Computed values

- Zr4YO9 (No. 1): HSE06 with independent particles independent-particle optical dielectric constant from the HSE06 band structure 5.55, HSE06 absorption coefficient at 193 nm 16.18 per μm